Calculations on BaZrTeO6 in #149 with r2SCAN yield a surface oxygen vacancy formation energy of 2.52 eV.